Computed values

[DFT-r2SCAN] Pa3S4Zr (Pm-3m): density = 9.42 g/cm³, energy above competing phases = 37 meV/atom, cohesive energy = 6.31 eV/atom, states at Fermi level = 1.02 per eV per atom
[DFT-r2SCAN] Bi2Li4O5 (Cmcm): density = 6.22 g/cm³, energy above competing phases = 48 meV/atom, cohesive energy = 3.95 eV/atom